Within r²SCAN, monoclinic C3 P3 Ta2 V4 (C2/c) is found to have a ⟨V_Bader⟩(Ta) of 11.4 Å3, a ⟨V_Bader⟩(V) of 8.5 Å3, a ⟨V_Bader⟩(C) of 11.3 Å3 and a ⟨V_Bader⟩(P) of 17.3 Å3.

Within r²SCAN, hexagonal Ca2 O13 Si3 Y3 (P6₃/m) is found to have a conduction-band effective mass of 6.70 m0.

Er2Ge2O7 (P41212) was studied in r²SCAN, where its Pugh's ductility index (B/G) equals 2.35, its longitudinal sound velocity v_L equals 5.92 km/s, its speed of sound (transverse waves) equals 3.09 km/s, its mean sound velocity v_m equals 3.45 km/s, its Debye temperature θ_D equals 440 K and its minimum phonon thermal conductivity equals 1.2 W/mK.

Within r2SCAN+rVV10 with HSE06 band edges, a film of MgSiN₂(010) (Pna2₁) on Rh₂O₃(100) (Pbcn) is found to have a VBO (MgSiN₂ − Rh₂O₃) of -0.77 eV and a CBO (MgSiN₂ − Rh₂O₃) of 2.25 eV.

A15 Ta₃Au was studied in HSE12s, where its DOS near E_F (about ±0.4 eV) equals 0.923 states/eV per atom.

Within PBEsol, a neutral Mn-on-Rh antisite in monoclinic Mn1 O8 Rh2 Te1 (P2/m) (24-atom supercell, referenced to the pure elements) (remark: doubtful) is found to have an E_form of -2.6 eV.

orthorhombic Hf1 N4 V2 W1 (Pmm2) was studied in LDA, where its DOS near E_F (about ±0.2 eV) equals 0.409 states/eV per atom.

Within r²SCAN, tetragonal Ag2 F2 S1 Sr2 Te1 (P4mm) (remark: signs depend on the cell's orientation) is found to have a piezoelectric stress constant (e15) of 0.05 C/m², a piezoelectric stress constant (e31) of 0.01 C/m² and a piezoelectric stress constant (e33) of 0.05 C/m².

Within r²SCAN, TaMnNi (Imma) is found to have a size of the spin moment per manganese atom with spin-orbit interaction included of 2.83 μ_B.

Within r2SCAN+U+rVV10, monoclinic Br5 K1 Mn1 Zn1 (C2/c) is found to have a m_e* (DOS) of 0.39 m0, a N_c at 300 K of 6.1e+18 per cm³, an E(next same-spin CB) − E(lowest CB) of 0.44 eV, a hole effective mass m_p* of 6.6 m0, a density of states effective mass of holes of 9.0 m0 and a 300 K effective density of valence-band states N_V of 6.8e+20 per cm³.

Within r2SCAN+rVV10, orthorhombic P1 Sb1 Sr3 (Pnma) is found to have a distance to the convex hull of 0.0 meV atom⁻¹, an energy of cohesion of 3.71 eV/atom, a volumetric mass density of 3.82 g/cm3 and a ΔE_f with SOC of -1.278 eV/atom.

orthorhombic Ca2 O4 Pd1 (Cmmm) was studied in PBEsol (remark: without LO-TO splitting), where its highest Γ-point phonon frequency equals 528 1/cm.